First-principles data

r²SCAN predicts that trigonal BaPdPuO6 [No. 163] has a net magnetic moment of 0.00 μB per formula unit.

PBEsol gives hexagonal VSeTe [No. 187] (remark: another spin order may be lower) a total magnetic moment of 0.79 μB/formula unit.

HISS gives CoNi3Cu2 [P3m1] (remark: doubtful: the cells may be in different spin or electronic states, so their differences needn't come from the stated change; another spin order may be lower) a net moment of 4.74 μB/formula unit.

LDA gives cubic Hf2Co6C [No. 225] (remark: another spin order may be lower) a magnetic moment of 1.22 μB/formula unit.